Calculated properties

compound; symmetry; case; functional; remark; result; observed
LiSn3BiTe5 (11-20); R3m, #160; d_slab = 4.4 Å; DFT-HSE06; -; surface energy 0.15 J/m^2; -
lanthanum diselenide (LaSe2); P2_1/c, #14; -; r²SCAN+rVV10; -; "mean atoms-in-molecules (AIM) charge on La 1.83 e; mean atoms-in-molecules (AIM) charge on Se -0.92 e"; -
InAlTe2; Pnma; -; TM; -; "reflectance R at λ = 589 nm 49.80 %; refractive index at a wavelength of 589 nm 3.398; optical constant k at λ = 589 nm 2.781; refractive index at a wavelength of 193 nm 1.033; optical constant k at λ = 193 nm 2.366"; -
BaCoGa6; P4/mmm; -; DFT-r2SCAN; -; electronic DOS in a window of about ±0.4 eV centered on the Fermi energy 0.495 states/eV per atom; -
TlBa2CuHgO5; I4mm; -; DFT-r2SCAN; "has imaginary modes; may be too low, without LO-TO splitting"; largest phonon frequency in the Brillouin zone 614 cm⁻¹; -
Pd (110)/GaAs (110); -; -; r²SCAN+rVV10 with HSE06 band edges; this method failed a lab check: a barrier's change between two metals on one substrate; "n-SBH 0.74 eV; p-SBH 0.57 eV"; Pd on GaAs: Schottky barrier for electrons = 0.91 eV (single crystal, (100) face, n-type, clean surface, I/V), Schottky barrier for holes = 0.49 eV (single crystal, (100) face, 300 K, p-type, chemically etched surface, I-V)
Hf5TaC6; C2/m, #12; -; DFT-r2SCAN; -; bulk elastic modulus 262 GPa; -
1T-hafnium ditelluride; -; neutral Hf-site vacancy (V_Hf), in the hafnium-rich limit, using a cell of 27 atoms; optB88-vdW; doubtful: it includes the strain energy of another functional's geometry; energy of formation 4.01 eV; -